When the calcium iridium phosphide Ca$_3$Ir$_6$P$_5$ (space group #59) is calculated with r2SCAN meta-GGA, the energy above hull is 80 meV/atom, the cohesive energy is 5.62 eV/atom, the states at Fermi level is 0.33 per eV per atom, the unenhanced Sommerfeld coefficient is 10.9 mJ/(mol K²), the density is 10.3 g/cm³ and the formation energy with spin-orbit coupling is -0.889 eV/atom. We ran r2SCAN meta-GGA on Ba$_3$Pt$_2$Au intermetallic (space group #65) and found that its energy above hull is 50 meV/atom, its cohesive energy is 4.29 eV/atom, its states at Fermi level is 0.34 per eV per atom, its unenhanced Sommerfeld coefficient is 4.80 mJ/(mol K²), its density is 9.53 g/cm³ and its formation energy with spin-orbit coupling is -0.746 eV/atom.